Simulation summary

Formula & Symmetry & Method & Result \\
\hline
Ba$_2$Sr & No. 8 & r2SCAN & net magnetic moment 0.0 μB per atom \\
Zr$_5$NbRu$_4$ & No. 123 & r2SCAN & shear modulus 79.0 GPa; Young's modulus 206 GPa; Poisson ratio 0.30; density 8.83 g/cm³; hydrostatic bulk modulus 173 GPa; universal anisotropy index 0.23 \\